First-principles data

| formula | symmetry | system | method | r2SCAN logarithmically averaged phonon energy ħω_log, with the spin-orbit coupling correction if any [meV] | clean-limit λ_L (r2SCAN, SOC-corrected where applicable) [nm] | ξ_0 (clean limit, r2SCAN + any SOC correction) [nm] | λ_ep⟨(ħω)²⟩ in r²SCAN, including any correction for spin–orbit coupling [meV²] |
|---|---|---|---|---|---|---|---|
| V2CP MAX phase | P63/mmc | spin-orbit: if heavy | r²SCAN | 36.4 | 55 | 2205 | 655 |